Computed values

* Mn2Fe4SnSi (P4/nmm), 2 + 2 superlattice: PBEsol near-Fermi-level density of states (DOS, window half-width ≈ 0.4 eV) 0.893 states/eV per atom, maximum local spin moment 2.605 Bohr magnetons, E_MCA (positive: easy axis, negative: easy plane) 0.007 meV atom⁻¹, K_MCA (> 0 for an easy axis) 0.097 MJ/m³, orbital moment m_orb of the most strongly magnetic element 0.016 Bohr magnetons
* Rb2Pb2Te3 (C2/c): r²SCAN+rVV10 electron occupation of the 4p subshell per rubidium atom 6.0, occupied Rb 4p band center relative to the valence band maximum -11.72 eV, electron occupation of the 6s subshell per lead atom 1.9, occupied Pb 6s band center relative to the valence band maximum -7.89 eV, electron occupation of the 6p subshell per lead atom 1.9, electron occupation of the 5s subshell per tellurium atom 1.8
* Mg3Pd5 (Pbam, #55): r2SCAN unscreened intraband plasma energy 4.54 eV, minimum unscreened ħω_p over polarizations 4.08 eV, quasi-static Q_LSPR (−ε1/ε2) at 633 nm 0.49, solar energy absorption of an opaque layer 35 %, daylight transmission at 10 nm thickness 28 %, hyperbolic window width 0.00 eV
* 1T-Se2Sn, p-type carriers: HSE06 with spin–orbit coupling peak τ-scaled power factor σS²/τ at 300 K 25 ×10¹⁰ W/(m K² s), peak τ-scaled power factor σS²/τ at 600 K 51 ×10¹⁰ W/(m K² s), peak τ-scaled power factor σS²/τ at 900 K 84 ×10¹⁰ W/(m K² s)
* F6GePd (R-3, #148): r2SCAN atomic volume 12.5 Å³ per atom
* D023 InPd3: HSE06 (remark: without LO-TO splitting) highest optical phonon frequency at Γ 201 cm-1
* Ba2CaO8Ta2 (R-3m, #166): SevenNet-0 (machine-learned potential) atomic volume 17.4 Å³ per atom
* ZrTaSi (Imma): HSE06 atomic volume 17.8 Å³ per atom